Calculated properties

| formula | symmetry | method | result |
|---|---|---|---|
| Sb2AsO2 | C2/m, monoclinic | r2SCAN+D3(BJ) | cell volume 400.0 Å³; number of formula units Z 4 |
| Bi4As | I4/mmm | PBE+rVV10L | cell volume (Z = 2) 286.2 Å³ |
| Fe2Co3 | I4/mmm, tetragonal | r2SCAN | cell volume (10 atoms) 113.0 Å³ |
| MoFe2Pt8 | C2/m | r2SCAN | cell volume 326.9 Å³; number of formula units Z 2; volume per atom 14.86 Å³ |
| WNi5Al4 | P4/mmm | HSE06 | cell volume (10 atoms) 119.5 Å³; volume per atom 11.95 Å³ |
| TaMo2CN2 | Amm2, orthorhombic | MACE-MPA-0 (machine-learned potential) | cell volume (Z = 2) 124.0 Å³; volume per atom 10.34 Å³ |
| EuAg4Ga | Cmmm | r2SCAN | cell volume 247.0 Å³; number of formula units Z 2 |
| Sr4ONH2 | R-3m | r2SCAN+rVV10 | cell volume (hexagonal axes) 456.5 Å³; number of formula units Z 3; volume per atom 19.02 Å³ |
| ZrSn2O6 | P-31m, trigonal | r2SCAN-L | cell volume 111.0 Å³; number of formula units Z 1; volume per atom 12.34 Å³ |
| Sc3Mg3PdPt2 | P-62m | r2SCAN | cell volume 170.2 Å³; number of atoms in the cell 9 |
| K2Ge2F4ICl | Pm | PBEsol | cell volume 252.1 Å³; number of formula units Z 1 |
| Fe13Si3 | Pm-3m, cubic | r2SCAN | cell volume 181.4 Å³; number of formula units Z 1 |
| CaY2ZrO6 | R3, rhombohedral | r2SCAN | cell volume (hexagonal axes, Z = 3) 421.8 Å³ |
| MgZn5Se2Te4 | P3m1 | r2SCAN | cell volume (12 atoms) 328.5 Å³ |
| PtReS4 | P2/m | vdW-DF-cx | cell volume (Z = 1) 105.3 Å³ |
| γ-TiCu | P4/nmm | LDA | cell volume 53.52 Å³; number of atoms in the cell 4 |
| Ba6Sr4V6O25 | P1 | r2SCAN | cell volume 699.1 Å³; number of formula units Z 1 |
| CaPdCd | Pnma, orthorhombic | r2SCAN | cell volume (Z = 4) 267.7 Å³ |
| TeO3 (tellurium(VI) oxide) | R32, rhombohedral | r2SCAN+rVV10 | cell volume (hexagonal axes) 1060 Å³; number of atoms in the cell 96; volume per atom 11.04 Å³ |
| Mg6STeSe4 | C2/m, monoclinic | r2SCAN | cell volume (Z = 2) 501.3 Å³ |
| Ti15S28 | P321 | r2SCAN+rVV10 | cell volume 840.6 Å³; number of formula units Z 1 |
| CuCo7 | P4/mmm, tetragonal | MACE-MPA-0 (machine-learned potential) | cell volume (8 atoms) 88.31 Å³ |
| Pt5NiAs | P4/mmm, tetragonal | r2SCAN | cell volume 108.3 Å³; number of formula units Z 1 |
| CuPt-ordered InAlP2 | R3m | PBEsol+D3(BJ) | cell volume (hexagonal axes) 266.6 Å³; number of formula units Z 3 |
| Nb2MoSe4Te2 | P-6m2, hexagonal | rev-vdW-DF2 | cell volume (9 atoms) 210.5 Å³ |
| YIrGe2 | Immm | r2SCAN | cell volume (Z = 8) 606.1 Å³ |
| KRbIn2As2O | Cm, monoclinic | r2SCANh | cell volume 374.5 Å³; number of atoms in the cell 14; volume per atom 26.75 Å³ |
| NiMnF4 | P21/c, monoclinic | r2SCAN+U | cell volume (Z = 2) 145.6 Å³; volume per atom 12.13 Å³ |
| Tl2HgSiSe4 | I-42m | r2SCAN+rVV10 | cell volume (Z = 2) 429.6 Å³ |
| LiZrRuP | F-43m, cubic | PET-OMAD-S (machine-learned potential) | cell volume (16 atoms) 221.9 Å³; volume per atom 13.87 Å³ |
| Co3V4O6F6 | C2, monoclinic | PBE+U | cell volume 524.0 Å³; number of formula units Z 2; volume per atom 13.79 Å³ |
| Nd3Mn8Ge4 | P63mc | PBE | cell volume (Z = 2) 507.9 Å³ |